First-principles data

OFR2 run on Ag2Se (Cmcm, No. 63) finished: unit cell volume (12 atoms) = 264.0 Å³, volume per atom = 22.00 Å³
HSE06 run on Ti2MoSi (Ama2, No. 40) finished: unit cell volume = 237.9 Å³, number of formula units Z = 4
PBEsol run on AuGa (Pnma, No. 62) finished: unit cell volume (Z = 4) = 138.9 Å³
r2SCAN run on Ba3Ru2O7 (I4/mmm) finished: unit cell volume (Z = 2) = 345.1 Å³, volume per atom = 14.38 Å³
PBEsol run on NiAg2CuSn4 (C2/m, No. 12) finished: unit cell volume (Z = 2) = 316.8 Å³
PBEsol+D3 run on BPS4 (I222, No. 23) finished: unit cell volume = 242.6 Å³, number of formula units Z = 2, volume per atom = 20.21 Å³
r2SCAN run on Y2IrGe6 (Cmce, No. 64) finished: unit cell volume = 1424 Å³, number of atoms in the cell = 72
r2SCAN run on RhCu (Pm-3m) finished: unit cell volume (2 atoms) = 25.61 Å³
PBEsol run on La3In3Si (Imm2, No. 44) finished: unit cell volume (Z = 2) = 399.7 Å³, volume per atom = 28.55 Å³
MACE-MPA-0 (machine-learned potential) run on Pb2HfTiO6 (Imm2, No. 44) finished: unit cell volume (20 atoms) = 275.5 Å³
PBEsol run on ordered Ca0.2Sr0.8 (R-3m, No. 166) finished: unit cell volume (hexagonal axes) = 743.6 Å³, number of atoms in the cell = 15, volume per atom = 49.57 Å³
PBE run on GeSiO4 (Cmmm) finished: unit cell volume = 107.1 Å³, number of formula units Z = 2, volume per atom = 8.926 Å³
r2SCAN run on Sr2OI2 (Ibam, No. 72) finished: unit cell volume = 643.4 Å³, number of formula units Z = 4, volume per atom = 32.17 Å³
r²SCAN+rVV10 run on TaO2F (P4/mmm, No. 123) finished: unit cell volume (Z = 1) = 60.12 Å³, volume per atom = 15.03 Å³
HSE06 run on CrPS2 (C2/m, No. 12) finished: unit cell volume = 146.5 Å³, number of formula units Z = 2
PBEsol run on Ir8AgAu (P2/m, No. 10) finished: unit cell volume = 145.3 Å³, number of atoms in the cell = 10, volume per atom = 14.53 Å³